{"compound": "LiVO3", "space_group": "R3c", "method": "r²SCANh", "cell volume V (hexagonal axes) [Å³]": 280.5, "number of formula units Z": 6}
{"compound": "Ni₄CdSb (nickel cadmium antimonide)", "space_group": "C2/m", "method": "HSE06", "remark": "doubtful", "volume of the unit cell (Z = 2) [Å³]": 160.8}
{"compound": "Cd2HgS2Se", "space_group": "Imm2", "method": "PBEsol", "unit-cell volume [Å³]": 313.6, "number of atoms in the cell": 12}
{"compound": "chalcopyrite-type copper indium ditelluride", "method": "HSE06+D3", "volume of the conventional unit cell (Z = 4) [Å³]": 463.5}
{"compound": "SmAgAs₂ (samarium silver arsenide)", "space_group": "P4/nmm", "method": "r2SCAN", "volume of the conventional unit cell [Å³]": 169.4, "number of atoms in the cell": 8}
{"compound": "TlYTe₂ (thallium yttrium telluride)", "space_group": "P3̄m1", "method": "r²SCAN+rVV10", "unit-cell volume [Å³]": 138.9, "number of atoms in the cell": 4}
{"compound": "Y-Th-Sn compound Y₃Th₂Sn₃", "space_group": "P6₃/mcm", "method": "r2SCAN", "unit cell volume (Z = 2) [Å³]": 480.5}
{"compound": "AuScTe2", "space_group": "R3m", "method": "PBE", "unit cell volume (hexagonal axes, Z = 3) [Å³]": 411.4}